- Cu$_2$ScAlCr$_8$S$_{16}$ [P$\bar{4}$m2]: DFT (r2SCAN) largest atomic moment 2.78 μB, magnetisation 0.00 T, lead of parallel spins over the best other order -2 meV per magnetic atom
- PtAu2Sn8 [C2/m]: DFT (r2SCAN) states at the Fermi level 0.40 per eV per atom
- Y$_2$GaTe [R$\bar{3}$m]: DFT (LDA) density of states within about 0.2 eV of the Fermi level 0.454 states/eV per atom, mean Fermi velocity 4.851 10⁵ m/s
- Ba$_2$WTiO$_6$ [Fm$\bar{3}$m]: r²SCAN+rVV10 energy of formation -3.10 eV per atom
- SrCuSi$_2$ [Cmcm]: DFT (PBEsol) energy of formation -0.41 eV per atom
- La$_2$RuIrP$_2$O$_2$ [P$\bar{4}$m2]: DFT (r2SCAN) reflectance (450 nm) 33 %, reflectance (550 nm) 39 %, reflectance (633 nm) 39 %, reflectance (650 nm) 39 %
- Y$_2$Ga$_2$Al [Immm]: DFT (r2SCAN) interband ε2 (3 eV) 11, interband ε2 (5 eV) 7.8
- NdTeO$_3$Br [P4/nmm]: r²SCAN+rVV10 shifted to the HSE06 gap (remark: 4f levels left out) calculated onset above band gap 0.28 eV, onset of direct absorption at 10 per μm 2.12 eV, direct absorption at 589 nm 7.6 per μm, efficiency of an ideal solar cell 0.5 μm thick by direct absorption 24.0 %
- LiRaAs [P6$_3$/mmc]: r²SCAN+rVV10 bulk over shear modulus 1.35, longitudinal sound speed 3.53 km/s, transverse sound speed 2.16 km/s, mean sound speed 2.38 km/s, Debye temperature 231 K, minimum lattice thermal conductivity 0.46 W/(m K)
- Sc2OsGa [P4/mmm]: DFT (r2SCAN) volume 17.6 Å³ per atom
- CuSeO4·H2O [P-1]: r²SCAN and HSE06 electronic permittivity 2.97, ionic permittivity 3.33, refractive index 1.72, birefringence 0.150, reflectance below the gap 0.071, electronic polarisability 9.14 Å³ per formula unit [measured: refractive index = 1.708 (at 589 nm, least principal value)]
- Ag2ZnScF7 [Imm2], electrons: r²SCAN + spin-orbit coupling Seebeck coefficient at 600 K (doping 1e+18 per cm³) -515 μV/K, Seebeck coefficient at 600 K (doping 1e+19 per cm³) -318 μV/K, Seebeck coefficient at 600 K (doping 1e+20 per cm³) -140 μV/K